Calculated properties

Formula	Symmetry	System	Functional	Remark	Result
Y2BiIrO8	Cmmm	-	r²SCAN	-	mean Bader basin volume (Y) 12.3 Å³; mean Bader basin volume (Bi) 14.2 Å³; mean Bader basin volume (Ir) 11.5 Å³; mean Bader basin volume (O) 14.2 Å³
La2SnO5	Pbam	-	r²SCAN	-	electrons per atom (filled shells, La 5d) 1.1; band centre from the valence band top (filled shells, La 5d) -2.41 eV; electrons per atom (filled shells, La 4f) 0.2; band centre from the valence band top (filled shells, La 4f) -1.65 eV; electrons per atom (filled shells, Sn 5s) 0.7; band centre from the valence band top (filled shells, Sn 5s) -6.16 eV
C₁₄H₁₆CuF₆N₈O₆S₂	P1̄, No. 2	-	r2SCAN+rVV10	-	mean Bader basin volume (Cu) 9.9 Å³; mean Bader basin volume (C) 9.8 Å³; mean Bader basin volume (O) 17.1 Å³; mean Bader basin volume (N) 12.0 Å³; mean Bader basin volume (H) 5.2 Å³; mean Bader basin volume (S) 4.7 Å³
Ni₈RuSe₈	Fm3̄m, No. 225	-	r²SCAN	-	magnetisation 0.022 T; spin polarisation at Fermi level 11 %
K₂TiMo₃O₁₂	R3̄m, No. 166	-	r²SCAN	-	electrons per atom (filled shells, O 2p) 4.8; band centre from the valence band top (filled shells, O 2p) -2.18 eV
La₂FePdO₆(112̄0) surface	R3̄, No. 148	film thickness 8.5 Å	r2SCAN+rVV10	not the ground state	surface electron affinity 4.99 eV
CaAgZn3	I4mm	-	r²SCAN	-	mean Bader charge (Ca) 1.42 e; mean Bader charge (Ag) -0.83 e; mean Bader charge (Zn) -0.20 e
In2Te2S	Cc	-	DD-r2SCANH with spin-orbit coupling	-	computed band gap 2.13 eV
Sr₂CoRh₂	P3̄m1, No. 164	-	r²SCAN	-	density 5.09 g/cm³; energy above competing phases 49 meV/atom; cohesive energy 3.98 eV/atom; states at Fermi level 0.77 per eV per atom
TlInGa₂Cl₈	P3̄, No. 147	-	r2SCAN+rVV10	-	distance to the next valence band 1.20 eV
ZnBeTe2	P-4m2	-	DD-r2SCANH with spin-orbit coupling	-	computed band gap 2.49 eV
Cs2Pm2US6	C2/m	-	r2SCAN+rVV10	-	mean Bader charge (Cs) 0.82 e; mean Bader charge (Pm) 1.95 e; mean Bader charge (U) 2.14 e; mean Bader charge (S) -1.28 e
ScHf₃Rh₄	Pmmm, No. 47	-	r²SCAN	-	width of hyperbolic range 0.00 eV; mean interband ε2 from 800 to 2500 nm 20
double perovskite Ca₃TeO₆	-	hole-type charge carriers	r2SCAN + SOC	-	Seebeck coefficient at 300 K (doping 1e+18 per cm³) 771 μV/K; Seebeck coefficient at 300 K (doping 1e+19 per cm³) 573 μV/K; Seebeck coefficient at 300 K (doping 1e+20 per cm³) 376 μV/K; Seebeck coefficient at 300 K (doping 1e+21 per cm³) 183 μV/K
Hf₂Zr₂N₃	C2/m, No. 12	-	r²SCAN	-	reflectance (450 nm) 53 %; reflectance (550 nm) 61 %; reflectance (633 nm) 60 %; reflectance (650 nm) 59 %
Ba4CaSb3O12	Im-3m	-	r²SCAN	-	states at Fermi level with spin-orbit coupling 0.10 per eV per atom
Ta4AlGeC2	P-6m2	-	r²SCAN	-	reflectance (450 nm) 45 %; reflectance (550 nm) 46 %; reflectance (633 nm) 56 %; reflectance (650 nm) 57 %
amorphous Co87Zr13	-	-	r²SCAN	a learned potential made the glass; some cells are partly ordered; this method failed its lab check	vibrational thermal conductivity at 300 K 0.85 W/(m K)
Al₂PSb	R3m, No. 160	at a pressure of 1 GPa	PET-OMAD-S (machine-learned potential)	-	volume 24.1 Å³ per atom
Ti₃Ta₂B₆	Cmmm, No. 65	-	r²SCAN	-	bulk modulus 260 GPa
GaSe	C2/m	at 600 K	r2SCAN+rVV10	-	median free path (heat carriers) 29 nm; median speed (heat carriers) 1.8 km/s; median lifetime (heat carriers) 15 ps
Rh2SiSb	Pmc21	-	r²SCAN	-	mean interband ε2 from 800 to 2500 nm 11
RuSe2	C2/m	-	r2SCAN+rVV10	-	field gradient Vzz (Ru) 9.04 ×10²¹ V/m²; field gradient's asymmetry (Ru) 0.11; quadrupole coupling size (Ru) 101 MHz; highest NQR line (Ru) 30.1 MHz
ScAl₃C₃	P6₃/mmc, No. 194	-	HSE06 + SOC	-	undoped Seebeck coefficient (600 K) -48 μV/K
KIr₄O₈	I4/m, No. 87	-	r²SCAN	-	field gradient Vzz (K) 1.96 ×10²¹ V/m²; field gradient's asymmetry (K) 0.00; quadrupole coupling size (K) 2.85 MHz; highest NQR line (K) 1.43 MHz
TiV₂N	P4/nmm, No. 129	neutral N vacancy defect, N-rich limit	r²SCAN	-	formation energy 3.89 eV
Co₄CdInGe₄	C2/m, No. 12	-	HSE	-	formation energy 0.24 eV per atom
IrPt₂	P3̄m1, No. 164	-	r²SCAN	-	resistivity times mean free path along worst axis 4.70 ×10⁻¹⁶ Ω m²
CaRh₃B₂	P6/mmm, No. 191	-	r²SCAN	-	shear modulus 112 GPa; Young's modulus 284 GPa; Poisson ratio 0.27; density 7.88 g/cm³; hydrostatic bulk modulus 206 GPa; universal anisotropy index 0.13
ScFeSi₂	Pbam, No. 55	-	r²SCAN	metallic, and in good metals electrons carry most of the heat	bulk over shear modulus 1.29; longitudinal sound speed 7.43 km/s; transverse sound speed 4.59 km/s; mean sound speed 5.06 km/s; Debye temperature 622 K; minimum lattice thermal conductivity 1.6 W/(m K)
RbLiWO₄	I4̄, No. 82	-	LDA	-	lowest optical phonon at the zone centre (negative if imaginary) 90.82 cm⁻¹
Co₂InGa	P4/mmm, No. 123	-	r2SCAN + SOC	-	orbital moments (spins along a, Co) 0.059 μB; orbital moments (spins along c, Co) 0.055 μB